Computed values

At the r2SCAN+rVV10 level, the Sr(001)/CaF2(110) (fluorite structure) interface (remark: this method failed a lab check: a work of adhesion's change between two substrates) shows a work of interfacial separation per unit area of 0.62 J/m^2, a W_ad (capped at 2γ_metal) of 0.62 J/m^2 and a θ_c of 61 °.
According to r2SCAN+rVV10, Fm-3m ErAs(100)/Fm-3m Co2FeGa(100) has an interface separation energy of 3.38 J/m^2, a shortest interatomic distance across the interface of 2.45 Å and a V_CPD of -0.141 eV.
According to r2SCAN+rVV10, P21/c XeF3(10-1) on F-43m CdS(111)A has an interface separation energy of 1.11 J/m^2, a shortest interatomic distance across the interface of 1.61 Å and an interface dipole of 1.63 eV.
According to r2SCAN+rVV10, P-3m1 Sc2C(0001)/P4/mmm BaNb4O6(001) has an interface separation energy of 2.38 J/m^2, a shortest interatomic distance across the interface of 2.15 Å and a V_CPD of 1.07 eV.
At the r2SCAN+rVV10 level, C2/m TaAs2(20-1)/Fm-3m TaN(100) shows an interface separation energy of 1.99 J/m^2, a shortest interatomic distance across the interface of 2.56 Å and a V_CPD of 1.99 eV.
According to r2SCAN+rVV10, R-3m Bi2Te2S(0001)/P-62m CaAgAs(10-10) has an interface separation energy of 0.68 J/m^2 and a shortest interatomic distance across the interface of 3.25 Å.
At the r2SCAN+rVV10 level, P6/mmm LaZn5(0001)/P4_2/mnm MoO2(100) shows an interface separation energy of 1.89 J/m^2, a shortest interatomic distance across the interface of 1.95 Å and a V_CPD of -2.51 eV.
At the r2SCAN+rVV10 level, P6_3/mmc Mo2GaC(0001)/P6_3/mmc WS2(0001) (remark: this method failed a lab check: work of separation) shows an interface separation energy of 2.46 J/m^2.
At the r2SCAN+rVV10 level, Pm-3m KZnF3(100)/Pm-3m RbHgF3(100) shows an interface separation energy of 0.820 J/m^2, a shortest interatomic distance across the interface of 2.00 Å and an interface dipole of 0.802 eV.
At the r2SCAN+rVV10 level, Fm-3m Cu(111) on Pnma Ca2SiO4(110) (remark: this method failed a lab check: work of separation) shows an interface separation energy of 0.297 J/m^2.
According to r2SCAN+rVV10, C2/m MgV2O6(001) on Pna21 ZnSiN2(100) has an interface separation energy of 1.20 J/m^2, a shortest interatomic distance across the interface of 1.67 Å and an interface dipole of -0.775 eV.
At the r2SCAN+rVV10 level, I4/mcm Zr2Ni(110)/Fm-3m Na2O(111) (remark: this method failed a lab check: work of separation) shows an interface separation energy of 1.49 J/m^2.
At the r2SCAN+rVV10 level, P-3m1 Hf2N2S(0001) on Pnma SrGd2O4(100) shows an interface separation energy of 1.15 J/m^2, a shortest interatomic distance across the interface of 1.99 Å and an interface dipole of 2.95 eV.
At the r2SCAN+rVV10 level, the In(101)/Ta-terminated Ta2AlC(0001) (211 MAX structure) interface shows a work of interfacial separation per unit area of 3.13 J/m^2, a W_ad (capped at 2γ_metal) of 1.03 J/m^2, a θ_c of 0 ° and an interface distance d_int of 2.40 Å.
According to r2SCAN+rVV10, the CuAu(101)/LaScO3(100) (orthorhombic perovskite structure) interface (remark: this method failed a lab check: a work of adhesion's change between two substrates) has a work of interfacial separation per unit area of 1.06 J/m^2, a W_ad (capped at 2γ_metal) of 1.06 J/m^2 and a θ_c of 104 °.
According to r2SCAN+rVV10, I41/a AgTcO4(112) on C2/c YNbO4(22-1) has an interface separation energy of 1.47 J/m^2, a shortest interatomic distance across the interface of 2.40 Å and an interface dipole of 0.0309 eV.
At the r2SCAN+rVV10 level, Pnma MoO3(100) on P63/mmc WS2(0001) shows an interface separation energy of 0.261 J/m^2, a shortest interatomic distance across the interface of 3.04 Å and an interface dipole of 1.66 eV.
At the r2SCAN+rVV10 level, C2/m TaAs2(100)/P31c Si3N4(10-10) (remark: this method failed a lab check: work of separation) shows an interface separation energy of 2.01 J/m^2.
At the r2SCAN+rVV10 level, Fm-3m Al(100)/Fd-3m Mg2GeO4(110) (remark: this method failed a lab check: work of separation) shows an interface separation energy of 2.05 J/m^2.
At the r2SCAN+rVV10 level, P4_2/mnm MgF2(101)/R-3 CaSnO3(0001) shows an interface separation energy of 0.717 J/m^2, a shortest interatomic distance across the interface of 2.26 Å and an interface dipole of 2.41 eV.
At the r2SCAN+rVV10 level, R-3m Bi3Se4(0001)/Fm-3m TaN(100) shows an interface separation energy of 1.81 J/m^2, a shortest interatomic distance across the interface of 2.65 Å and a V_CPD of 1.59 eV.
According to r2SCAN+rVV10, P6/mmm TaB2(0001) on P63mc GaN(10-10) (remark: this method failed a lab check: work of separation) has an interface separation energy of 3.87 J/m^2.
According to r2SCAN+rVV10, Pnma BiF3(101)/R3m InSe(0001) has an interface separation energy of 0.29 J/m^2, a shortest interatomic distance across the interface of 2.90 Å and an interface dipole of 0.41 eV.
According to r2SCAN+rVV10, Pm-3m YbHg(110)/F-43m InSb(110) (remark: this method failed a lab check: work of separation) has an interface separation energy of 1.30 J/m^2.